First-principles data

formula; space group; system; theory; remark; result
FeCo(110) (Pm3̄m)/NbP(001) (I4₁md); -; -; r2SCAN+rVV10; -; shortest distance across 2.39 Å
Zr₃Ti₃Ga₂P; No. 189; -; DFT-PBEsol; -; theoretical band gap 0.0 eV
Mg₄Ta₂O₉(0001) (P3̄c1) deposited on Ga₂O₃(0001) (R3̄c); -; -; r2SCAN+rVV10 with HSE06 band edges; -; "valence offset (film less substrate) -0.64 eV; conduction offset (film less substrate) 0.62 eV"
Cs₃Na₂NpS₆; No. 12; -; r2SCAN+rVV10; -; "energy above hull 160 meV/atom; cohesive energy 3.61 eV/atom; density 4.20 g/cm³; formation energy with spin-orbit coupling -1.302 eV/atom"
Sr2NiAu; Amm2; -; DFT-r2SCAN; -; "states at the Fermi level per eV per atom of its element (Sr 4d) 0.35; states at the Fermi level per eV per atom of its element (Ni 3d) 0.45; states at the Fermi level per eV per atom of its element (Au 5d) 0.048"
AgCuIn2Te4; I-42m; holes; r2SCAN with spin–orbit coupling; The undoped crystal's own electrons and holes change the coefficient by 10 μV/K or more up to 10¹⁸ per cm³ at 300 K, up to 10¹⁹ at 600 K and up to 10²⁰ at 900 K, and the second set's often at heavier doping and lower temperature too. Those values, of which some even have their sign reversed, hang on the gap, and on giving electrons and holes the same relaxation time. r2SCAN usually makes a gap too narrow. HSE06 gives these bands a gap of 0.52 eV; "Seebeck coefficient at 600 K (doping 1e+18 per cm³) -96 μV/K; Seebeck coefficient at 600 K (doping 1e+19 per cm³) 181 μV/K; Seebeck coefficient at 600 K (doping 1e+20 per cm³) 167 μV/K; Seebeck coefficient at 600 K (doping 1e+21 per cm³) 64 μV/K"
CsRbGeF₆; No. 149; -; DFT-r2SCAN; -; "energy above hull 69 meV/atom; cohesive energy 4.12 eV/atom; density 3.41 g/cm³"
Ni₄Mg₃In₅; No. 215; -; PET-OMat-S (machine-learned potential); -; lowest optical phonon at the zone centre (negative if imaginary) 82.09 cm⁻¹
PbRuTeO₆; No. 149; -; DFT-r2SCAN; -; net magnetic moment 0.0 μB per atom
RhSbS₄; No. 12; -; r2SCAN+rVV10; -; "elastic constant (C44) 67.9 GPa; elastic constant (C55) 18.0 GPa; elastic constant (C66) 11.5 GPa; elastic constant (C15) -1.8 GPa; elastic constant (C25) -3.0 GPa; elastic constant (C35) -26.7 GPa"
BaAg2SnSe3S; P1; electrons; r2SCAN with spin–orbit coupling; The undoped crystal's own electrons and holes change the coefficient by 10 μV/K or more up to 10¹⁸ per cm³ at 600 K and up to 10¹⁹ at 900 K, and the second set's often at heavier doping and lower temperature too. Those values hang on the gap, and on giving electrons and holes the same relaxation time. r2SCAN usually makes a gap too narrow. HSE06 gives these bands a gap of 0.98 eV; "Seebeck coefficient at 300 K (doping 1e+18 per cm³) -338 μV/K; Seebeck coefficient at 300 K (doping 1e+19 per cm³) -156 μV/K; Seebeck coefficient at 300 K (doping 1e+20 per cm³) -47 μV/K; Seebeck coefficient at 300 K (doping 1e+21 per cm³) -48 μV/K"
W₃Se₄S₂; No. 187; (0001) facet, Se-terminated, with W, Se and S beneath; r2SCAN+rVV10; -; surface energy 0.1 J/m²
Y4NiAl12; Im-3m; -; DFT-r2SCAN; -; "colour CIELAB (L*) 80; colour CIELAB (a*) 0.00; colour CIELAB (b*) -1; colour CIELAB (C*) 1"
Ti₂VGa; No. 123; -; DFT-r2SCAN; -; resistivity times mean free path along worst axis 15.3 ×10⁻¹⁶ Ω m²
P4/mmm MnPt(110) on Cmm2 V2MoO8(010); -; -; r2SCAN+rVV10 with HSE06 band edges; this method failed a lab check: a barrier's change between two metals on one substrate; "electron barrier -0.0984 eV; hole barrier 2.05 eV"
ZrCuSn₂; No. 129; -; DFT-r2SCAN; -; "permittivity at 633 nm (ε1) 6.3; permittivity at 633 nm (ε2) 25"
RhPd₇Pt₄; No. 164; -; DFT-r2SCAN; -; "plasma frequency 6.47 eV; rms Fermi velocity 3.89 ×10⁵ m/s; resistivity times mean free path 5.86 ×10⁻¹⁶ Ω m²; lowest plasma frequency 5.03 eV; highest plasma frequency 7.08 eV; resistivity times mean free path along best axis 4.84 ×10⁻¹⁶ Ω m²"
CuPdSbS₃; No. 19; 121Sb Mössbauer effect; DFT-r2SCAN; -; "isomer shift against InSb (Sb) -4.94 mm/s; quadrupole coupling (Sb) 10.41 mm/s; field gradient Vzz (Sb) -23.8 ×10²¹ V/m²; field gradient's asymmetry (Sb) 0.34"
MgCdS₂; No. 156; -; DFT-r2SCAN; -; "gap slope with pressure 34.9 meV/GPa; theoretical gap slope with log volume -1.96 eV; theoretical least direct gap slope with log volume -1.96 eV; hydrostatic bulk modulus 56.1 GPa"
CuAl₃O₆; No. 8; (401̄) facet; r2SCAN+U; may be polar; surface energy 1.2 J/m²
FePt₂Cu; No. 47; Mn atom occupying a Fe lattice site, 1 in 8; MACE-MPA-0 (machine-learned potential); -; substitution energy -0.6 eV
RbTiTe2; C2/c; -; r2SCAN+rVV10 shifted to the HSE06 gap; -; "theoretical onset above band gap 0.35 eV; direct absorption at 589 nm 0.052 per μm; efficiency of an ideal solar cell 0.5 μm thick by direct absorption 15.5 %"
Li₂BaSe₂; No. 139; -; r2SCAN with spin–orbit coupling; -; "valence spin splitting 0.00 meV; valence spin splitting coefficient α 0.00 eV Å; conduction spin splitting 0.00 meV; conduction spin splitting coefficient α 0.00 eV Å"
RbAg₃Cd₄F₁₂; No. 204; -; r2SCAN shifted to the HSE06 gap; -; "onset of direct absorption at 10 per μm 6.25 eV; direct absorption at 589 nm 0.00 per μm; efficiency of an ideal solar cell 0.5 μm thick by direct absorption 0.9 %"